δ3-molybdenum mononitride | DFT-PBE | conventional cell volume (16 atoms) 161.7 Å³
TiNbC₂ in P4/mmm, #123 | DFT-PBE | cell volume (Z = 1) 43.03 Å³
Hg3Se2Te in C2 | PET-OMat-S+D3(BJ) (machine-learned potential) | unit-cell volume 330.9 Å³ | number of formula units Z 2
Co₂PdCl₆ in P-3m1, #164 | r2SCAN+U | unit cell volume (Z = 1) 203.5 Å³
LaAsTe in Pnma, #62 | r2SCAN+rVV10 | volume of the conventional unit cell 341.5 Å³ | number of atoms in the cell 12
Co₂AuCuSn₄ in P-3m1, #164 | DFT-PBEsol | volume of the conventional unit cell 144.8 Å³ | number of atoms in the cell 8
Ge6TeS5 in Cm | DFT-PBEsol | unit cell volume (24 atoms) 494.8 Å³
Sc₅AsTe₅ in C2/m, #12 | PET-OMat-S (machine-learned potential) | unit cell volume 582.6 Å³ | number of atoms in the cell 22
ZnPdNiIn in F-43m, #216 | DFT-r2SCAN | unit cell volume (16 atoms) 234.8 Å³
spinel calcium chromite | r2SCAN+U | cell volume V (Z = 8) 656.9 Å³
cristobalite-type BAsO4 in I-4 | DFT-r2SCAN | unit cell volume (12 atoms) 137.0 Å³
RhPtAl₂ in Cmmm, #65 | MACE-MPA-0 (machine-learned potential) | volume of the unit cell (Z = 2) 113.0 Å³ | volume per atom 14.13 Å³
HfNiCuSi₂ in I-4m2, #119 | DFT-r2SCAN | unit cell volume 136.4 Å³ | number of atoms in the cell 10
W₂Ru₃Cu₃ in Amm2, #38 | DFT-r2SCAN | unit cell volume 213.8 Å³ | number of atoms in the cell 16
Ge2ZrF8 in C2/m | rVV10 | volume of the conventional unit cell (22 atoms) 344.1 Å³ | volume per atom 15.64 Å³
In₃BN₄ in Imm2, #44 | DFT-PBEsol | volume of the conventional unit cell (Z = 2) 212.5 Å³